compound, symmetry, theory, result
TaMnNi₆, "P4/mmm, no. 123", r²SCAN, formation energy relative to the convex hull 11 meV per atom; energy of cohesion 5.15 eV per atom; density of states at the Fermi energy 0.56 per eV per atom; band value of the electronic specific heat coefficient 10.56 mJ/(mol K²); calculated density 10.52 g/cc; E_form (SOC) -0.264 eV per atom
Sr₂Mg₃Ag, "R3̄m, no. 166", r²SCAN, formation energy relative to the convex hull 44 meV per atom; energy of cohesion 2.06 eV per atom; density of states at the Fermi energy 0.68 per eV per atom; band value of the electronic specific heat coefficient 9.60 mJ/(mol K²); calculated density 3.39 g/cc
Sr4Au3In, Pmm2, r²SCAN, formation energy relative to the convex hull 41 meV per atom; energy of cohesion 3.20 eV per atom; density of states at the Fermi energy 0.62 per eV per atom; band value of the electronic specific heat coefficient 11.76 mJ/(mol K²); calculated density 7.09 g/cc; E_form (SOC) -0.718 eV per atom
Ac₃Au₃Sb₄, "I4̄3d, no. 220", "r²SCAN, quasi-harmonic to first order, at constant pressure, with the electrons' part, if any", C_p(300 K) from r2SCAN 252 J/(mol K)
Ni₃In (In → Ga substitution at 1 of 6 In sites), -, r²SCAN, relative volume change upon formation from the pure elements -12.4 %; heat of formation -0.0819 eV/atom; energy relative to competing phases 0.057 eV/atom
monazite NdPO₄, -, r²SCAN, vibrational entropy S_vib at T = 50 K 6.6 J/(mol K); vibrational entropy S_vib at T = 100 K 27.0 J/(mol K); vibrational entropy S_vib at T = 200 K 69.0 J/(mol K); vibrational entropy S_vib at T = 298 K 105.0 J/(mol K); vibrational entropy S_vib at T = 600 K 186.6 J/(mol K); vibrational entropy S_vib at T = 1000 K 256.2 J/(mol K)
Cu₂HgSnSe₄, "Pmn2₁, no. 31", r²SCAN+rVV10, vibrational entropy S_vib at T = 50 K 62.4 J/(mol K); vibrational entropy S_vib at T = 100 K 142.4 J/(mol K); vibrational entropy S_vib at T = 200 K 258.4 J/(mol K); vibrational entropy S_vib at T = 298 K 333.6 J/(mol K); vibrational entropy S_vib at T = 600 K 469.6 J/(mol K); vibrational entropy S_vib at T = 1000 K 571.2 J/(mol K)
SrPdZnGe₂, "I4̄m2, no. 119", r²SCAN, formation energy relative to the convex hull 0.0 meV per atom; energy of cohesion 3.62 eV per atom; density of states at the Fermi energy 0.31 per eV per atom; band value of the electronic specific heat coefficient 3.65 mJ/(mol K²); calculated density 6.80 g/cc
BaSr₂MgSi₂O₈, "P3̄m1, no. 164", "r²SCAN, quasi-harmonic to first order, at constant pressure, with the electrons' part, if any", C_p(300 K) from r2SCAN 263 J/(mol K)
BaSc₂Bi₂, "I4/mmm, no. 139", r²SCAN+rVV10, formation energy relative to the convex hull 50 meV per atom; energy of cohesion 4.01 eV per atom; density of states at the Fermi energy 0.50 per eV per atom; band value of the electronic specific heat coefficient 5.90 mJ/(mol K²); calculated density 6.60 g/cc; E_form (SOC) -0.839 eV per atom
LaSn₂, "Cmmm, no. 65", r²SCAN, formation energy relative to the convex hull 15 meV per atom; energy of cohesion 4.20 eV per atom; density of states at the Fermi energy 0.44 per eV per atom; band value of the electronic specific heat coefficient 3.15 mJ/(mol K²); calculated density 7.01 g/cc; E_form (SOC) -0.715 eV per atom
Ca2Ni2Ga, C2/m, PBEsol+DMFT, γ 6.090 mJ/(mol K²)